| Compound | Space group | Functional | Result |
|---|---|---|---|
| Sc2TiN3 | Cmmm, orthorhombic | r2SCAN+D3(BJ) | unit-cell volume (Z = 4) 252.5 Å³ |
| HfW3O8 | C2/m, monoclinic | DFT-PBEsol | unit-cell volume (24 atoms) 273.7 Å³ |
| Be4B | P4/nmm | DFT-PBEsol | unit-cell volume (10 atoms) 77.77 Å³; volume per atom 7.777 Å³ |
| cuprous aluminate | R3m, rhombohedral | SevenNet-0 (machine-learned potential) | unit-cell volume (hexagonal axes) 135.7 Å³; number of atoms in the cell 12 |
| vanadium(III) sulfide | R-3c, rhombohedral | MACE-MPA-0 (machine-learned potential) | unit-cell volume (hexagonal axes, Z = 6) 481.2 Å³; volume per atom 16.04 Å³ |
| Ta2Nb3W | Cm, monoclinic | DFT-HSE06 | unit-cell volume (Z = 2) 210.7 Å³ |
| Nb2Mo4GaSb | Pmmm, orthorhombic | DFT-r2SCAN | unit-cell volume 131.2 Å³; number of atoms in the cell 8 |
| L10 NiFe | - | MS2 | unit-cell volume (2 atoms) 22.01 Å³ |
| ScZr7Ni4Pd4Sn8 | Imm2 | DFT-r2SCAN | unit-cell volume 973.9 Å³; number of formula units Z 2 |
| Hf3TiSn8 | P422, tetragonal | PET-OMat-S (machine-learned potential) | unit-cell volume 295.0 Å³; number of formula units Z 1 |
| Mn2Mo3O8 | P63mc | r2SCAN+U | unit-cell volume 300.0 Å³; number of atoms in the cell 26; volume per atom 11.54 Å³ |
| In3BP2Sb2 | Cm, monoclinic | PET-MAD-S 1.6+D3(BJ) (machine-learned potential) | unit-cell volume (Z = 2) 402.2 Å³; volume per atom 25.14 Å³ |